DFT results

r2SCAN meta-GGA predicts that In6RhZn2Zr2 (#123) has an E_hull of 13 meV atom⁻¹, a cohesive energy E_c of 3.48 eV/atom, a DOS at E_F of 0.31 per eV per atom, a γ_bare of 7.9 mJ/(mol K²) and a crystal density of 8.22 g/cm^3.

r2SCAN meta-GGA gives Mg5PdPt6 (Immm) an E_hull of 2 meV atom⁻¹, a cohesive energy E_c of 4.69 eV/atom, a DOS at E_F of 0.31 per eV per atom, a γ_bare of 8.9 mJ/(mol K²), a crystal density of 12.58 g/cm^3 and a ΔE_f with SOC of -0.764 eV/atom.

r2SCAN meta-GGA gives TaW (#67) an E_hull of 63 meV atom⁻¹, a cohesive energy E_c of 8.01 eV/atom, a DOS at E_F of 0.68 per eV per atom, a γ_bare of 3.22 mJ/(mol K²), a crystal density of 17.98 g/cm^3 and a ΔE_f with SOC of -0.040 eV/atom.

r2SCAN meta-GGA predicts that HfYZn2 (#123) has an E_hull of 64 meV atom⁻¹, a cohesive energy E_c of 3.63 eV/atom, a DOS at E_F of 0.66 per eV per atom, a γ_bare of 6.20 mJ/(mol K²), a crystal density of 8.31 g/cm^3 and a ΔE_f with SOC of -0.279 eV/atom.

r2SCAN meta-GGA gives EuPd3S4 (#223) an E_hull of 0.0 meV atom⁻¹, a cohesive energy E_c of 4.29 eV/atom, a DOS at E_F of 0.65 per eV per atom, a γ_bare of 12.16 mJ/(mol K²) and a crystal density of 6.59 g/cm^3.

r2SCAN meta-GGA predicts that MgAu6Zn5 (Immm) has an E_hull of 8 meV atom⁻¹, a cohesive energy E_c of 2.76 eV/atom, a DOS at E_F of 0.22 per eV per atom, a γ_bare of 6.2 mJ/(mol K²), a crystal density of 13.35 g/cm^3 and a ΔE_f with SOC of -0.297 eV/atom.

r2SCAN+rVV10 gives La2Ni2Te (#187) an E_hull of 55 meV atom⁻¹, a cohesive energy E_c of 5.00 eV/atom, a DOS at E_F of 0.96 per eV per atom, a γ_bare of 11.35 mJ/(mol K²), a crystal density of 6.97 g/cm^3 and a ΔE_f with SOC of -0.847 eV/atom.

r2SCAN meta-GGA predicts that LaMn4S8 (#166) has an E_hull of 85 meV atom⁻¹, a cohesive energy E_c of 4.23 eV/atom, a DOS at E_F of 0.51 per eV per atom, a γ_bare of 15.5 mJ/(mol K²) and a crystal density of 3.51 g/cm^3.

r2SCAN meta-GGA predicts that Ge4Ta3Y2 (#14) has an E_hull of 0.0 meV atom⁻¹, a cohesive energy E_c of 6.00 eV/atom, a DOS at E_F of 0.43 per eV per atom, a γ_bare of 9.00 mJ/(mol K²), a crystal density of 10.03 g/cm^3 and a ΔE_f with SOC of -0.710 eV/atom.

r2SCAN+rVV10 predicts that La3CSb (Cmcm) has an E_hull of 47 meV atom⁻¹, a cohesive energy E_c of 5.37 eV/atom, a DOS at E_F of 0.64 per eV per atom, a γ_bare of 7.55 mJ/(mol K²), a crystal density of 6.56 g/cm^3 and a ΔE_f with SOC of -0.736 eV/atom.

r2SCAN meta-GGA gives AgZnAl (P3m1) an E_hull of 36 meV atom⁻¹, a cohesive energy E_c of 2.65 eV/atom, a DOS at E_F of 0.29 per eV per atom, a γ_bare of 2.07 mJ/(mol K²) and a crystal density of 7.00 g/cm^3.

r2SCAN meta-GGA predicts that C3Hf4 (#166) has an E_hull of 36 meV atom⁻¹, a cohesive energy E_c of 7.85 eV/atom, a DOS at E_F of 0.37 per eV per atom, a γ_bare of 6.09 mJ/(mol K²), a crystal density of 12.51 g/cm^3 and a ΔE_f with SOC of -0.953 eV/atom.